Sr5Sn2P6 [No. 55] by r2SCAN + SOC (remark: The undoped crystal's own electrons and holes change the coefficient by 10 μV/K or more up to 10¹⁸ per cm³ at 600 K and up to 10¹⁹ at 900 K, and the second set's often at heavier doping and lower temperature too. Those values hang on the gap, and on giving electrons and holes the same relaxation time. r2SCAN usually makes a gap too narrow. HSE06 gives these bands a gap of 1.02 eV) → Seebeck coefficient Sa of the undoped material at 600 K -445 uV/K, Seebeck coefficient Sa of the undoped material at 900 K -235 uV/K, Seebeck coefficient Sb of the undoped material at 600 K -382 uV/K, Seebeck coefficient Sb of the undoped material at 900 K -211 uV/K, intrinsic c-axis thermopower at 600 K -122 uV/K, intrinsic c-axis thermopower at 900 K -161 uV/K
MnAsSe [No. 14] by r²SCAN → bulk modulus K 68 GPa
BaAl4O7 [No. 31], Al self-interstitial (Al(i)) by r2SCAN with HSE06 band edges (remark: further charges may be stable) → E_ZPL (electron capture, initial charge +3) 3.29 eV, relaxation energy for electron capture in charge state +3 3.00 eV
Al3InS6 [No. 146] by r²SCAN → εs 16
LaRhIr2B2 [Cmmm] by r²SCAN → C_abs/V of a small sphere in water (400–700 nm) 14 μm²/μm³, C_abs/V of a small sphere in water (700–1350 nm) 4.7 μm²/μm³
MgSc2MoO6 [No. 1] by r2SCAN+U → scandium 3d occupation number per atom 1.2, occupied Sc 3d band center relative to the valence band maximum -3.90 eV, molybdenum 4d occupation number per atom 3.7, occupied Mo 4d band center relative to the valence band maximum -3.66 eV, oxygen 2p occupation number per atom 5.1, occupied O 2p band center relative to the valence band maximum -3.43 eV
Cu2ZnF6 [No. 58] by r2SCAN+U → average atomic basin volume of copper from Bader analysis 9.3 Å³, average atomic basin volume of zinc from Bader analysis 8.6 Å³, average atomic basin volume of fluorine from Bader analysis 13.4 Å³
Zr5SnSb2 [No. 140] by r²SCAN → density of states at the Fermi energy including spin-orbit interaction 0.78 per eV per atom